Calculations on monoclinic Mo₂NCl₈ (space group P2/c) with r²SCAN+U+rVV10 yield a C44 of 5.5 GPa, a C55 of 9.2 GPa, a C66 of 7.0 GPa, a C15 of -0.6 GPa, a C25 of -1.2 GPa and a C35 of -1.1 GPa.

With r2SCAN meta-GGA, we obtain for W4Ge3 (space group I4/mmm) an average volume per atom of 15.2 Å^3/atom.

Calculations on C18H14Te (space group C2/c) with r²SCAN+rVV10 yield an electron effective mass m* of 3.90 m0.

Calculations on tetragonal Ga₂SiSe (space group I4̄2d) with r²SCAN+SOC yield a S_undoped(600 K) of -498 μV/K and a S_undoped(900 K) of -320 μV/K.

With r2SCAN meta-GGA, we obtain for monoclinic Al₄GeO₈ (space group C2/m) (temp. 600 K) a frequency below which phonons contribute 50% of κ_L of 136 cm^-1 and a frequency below which phonons contribute 90% of κ_L of 368 cm^-1.

Calculations on hexagonal Rb₂CsAs (space group P6₃/mmc) with r²SCAN+rVV10 yield a calculated bandgap of 0.06 eV.

With r²SCAN+SOC, we obtain for rhombohedral SnMn₂CdO₆ (space group R3) a magnetization due to electron spin of 0.81 T.

With HSE06 hybrid DFT, we obtain for B migration by the interstitial mechanism in AlAs (zinc-blende, charge +1) a migration energy barrier for 3D percolation of 0.39 eV.

Calculations on bobjonesite (VO(SO₄)·3H₂O) with r²SCAN+U+rVV10 yield an electron effective mass at 2° from the c axis of 28 m0 and a m_e* along b of 37 m0.

Calculations on tetragonal Ir₅CrP (space group P4/mmm) with r²SCAN+SOC yield a Cr orbital magnetic moment (spin quantization axis along c) of 0.113 μB and a Cr orbital moment for magnetization along the a axis of 0.068 μB.

Calculations on Be₃Hf on a-HfO₂ with r2SCAN meta-GGA (remark: a learned potential made the glass; this method failed a lab check: effective work function on HfO₂) yield an effective work function of the metal on the dielectric of 3.72 eV.

Calculations on tetragonal ordered Zr₀.₅Ti₁.₅Mn (space group P4/mmm) with r2SCAN meta-GGA yield a zz component of the Zr electric-field-gradient tensor in its principal axis system of -7.12 ×10²¹ V/m², a Zr quadrupolar asymmetry parameter η_Q of 0.00, a magnitude of e²qQ/h at the Zr site of 30.3 MHz, a highest zero-field quadrupole resonance frequency of the Zr nuclei of 9.09 MHz, a zz component of the Mn electric-field-gradient tensor in its principal axis system of 1.70 ×10²¹ V/m² and a Mn quadrupolar asymmetry parameter η_Q of 0.00.

Calculations on inverse spinel Ga₂FeO₄ (space group Imma) (start: HSE06) with spin-polarised G0W0@HSE06 (with r²SCAN+U's spin-orbit coupling added) yield a G0W0(HSE06) quasiparticle gap including SOC of 1.80 eV, an exchange splitting of the conduction band minimum from G0W0 on top of HSE06 including spin-orbit coupling of 0.00 eV and an energy of the lowest unoccupied d state above the CBM (G0W0 on HSE06, with SOC) of 2.94 eV.

Calculations on monoclinic RbVO₂(SeO₄)·3H₂O (space group P2₁) with r2SCAN meta-GGA yield a zz component of the Rb electric-field-gradient tensor in its principal axis system of 3.04 ×10²¹ V/m², a Rb quadrupolar asymmetry parameter η_Q of 0.82, a magnitude of e²qQ/h at the Rb site of 9.80 MHz, a highest zero-field quadrupole resonance frequency of the Rb nuclei of 5.42 MHz, a zz component of the V electric-field-gradient tensor in its principal axis system of -7.10 ×10²¹ V/m² and a V quadrupolar asymmetry parameter η_Q of 0.84.

Calculations on electrons as charge carriers in tetragonal TiZr₂O₆ (space group P4₂/mnm) with HSE06+SOC yield an absolute Seebeck coefficient S(T = 300 K) at doping level N = 1e+18 cm⁻³ of -753 μV/K, an absolute Seebeck coefficient S(T = 300 K) at doping level N = 1e+19 cm⁻³ of -555 μV/K, an absolute Seebeck coefficient S(T = 300 K) at doping level N = 1e+20 cm⁻³ of -357 μV/K and an absolute Seebeck coefficient S(T = 300 K) at doping level N = 1e+21 cm⁻³ of -169 μV/K.

Calculations on orthorhombic Zr₆O₁₁ (space group Pmm2) with r²SCAN+SOC (remark: The undoped crystal's own electrons and holes change the coefficient by 10 μV/K or more up to 10¹⁸ per cm³ at 600 K and up to 10¹⁹ at 900 K, and the second set's often at heavier doping and lower temperature too. Those values hang on the gap, and on giving electrons and holes the same relaxation time. r2SCAN usually makes a gap too narrow. HSE06 gives these bands a gap of 1.15 eV) yield a Seebeck coefficient S (undoped, DOS scattering, 600 K) of 167 μV/K and a Seebeck coefficient S (undoped, DOS scattering, 900 K) of 77 μV/K.